Compound  Symmetry  Method  Result
Hf2Zr3Zn  P4/mmm, no. 123  r²SCAN  400–700 nm absorption cross section per volume of a sphere in water in the small-particle limit 16 μm²/μm³; 700–1350 nm absorption cross section per volume of a sphere in water in the small-particle limit 5.1 μm²/μm³
HfPdPtGa  F-43m  r²SCAN  400–700 nm absorption cross section per volume of a sphere in water in the small-particle limit 20 μm²/μm³; 700–1350 nm absorption cross section per volume of a sphere in water in the small-particle limit 5.7 μm²/μm³
Sc2O2S (0001) (P6_3/mmc) covered by Au (111) (Fm-3m)  -  r2SCAN+rVV10  shortest interatomic distance across the interface 2.53 Å; interface dipole potential step ΔV 0.842 eV
V2CuGa  P4/mmm  r²SCAN  magnetic moment 0.0 μB/atom